Computed values

Within r2SCAN, Sc$_2$RhPtAl$_4$ (Amm2, orthorhombic) is found to have a perceptual lightness L* of 77, a CIELAB a* of 2, a CIELAB b* (+ yellow, − blue) of 5 and a C* value in CIELAB color space of 5. La$_5$Ag$_4$Au (P4/mmm, tetragonal) was studied in r2SCAN, where its perceptual lightness L* equals 79, its CIELAB a* equals -9, its CIELAB b* (+ yellow, − blue) equals 10 and its C* value in CIELAB color space equals 13. Within r2SCAN, MgPd$_5$Ga$_2$ (I4/mmm, tetragonal) is found to have a perceptual lightness L* of 85, a CIELAB a* of -3, a CIELAB b* (+ yellow, − blue) of 6 and a C* value in CIELAB color space of 6. Within r2SCAN, Sc$_4$CoGe$_8$ (Pmm2, orthorhombic) is found to have a perceptual lightness L* of 77, a CIELAB a* of 1, a CIELAB b* (+ yellow, − blue) of -1 and a C* value in CIELAB color space of 1. Ca$_3$IrAg (Fmmm, orthorhombic) was studied in r2SCAN, where its perceptual lightness L* equals 78, its CIELAB a* equals 0.00, its CIELAB b* (+ yellow, − blue) equals 7 and its C* value in CIELAB color space equals 7. Within r2SCAN, Zr$_6$FeGe$_2$ (P$\bar{6}$2m, hexagonal) is found to have a perceptual lightness L* of 77, a CIELAB a* of 0.00, a CIELAB b* (+ yellow, − blue) of 4 and a C* value in CIELAB color space of 4. Within r2SCAN, Ca$_2$AuSi$_3$ (Fmmm, orthorhombic) is found to have a perceptual lightness L* of 71, a CIELAB a* of -2, a CIELAB b* (+ yellow, − blue) of -5 and a C* value in CIELAB color space of 6. Within r2SCAN, GdYAgIn (F$\bar{4}$3m, cubic) is found to have a perceptual lightness L* of 75, a CIELAB a* of 1, a CIELAB b* (+ yellow, − blue) of -3 and a C* value in CIELAB color space of 4.